Simulation summary

According to r2SCAN meta-GGA, Mo2VP (space group No. 121) has a unit-cell volume (Z = 8) of 444.8 Å³ and a volume per atom of 13.90 Å³.
At the r2SCAN meta-GGA level, anatase TiO2 shows a unit-cell volume of 136.8 Å³ and a number of formula units Z of 4.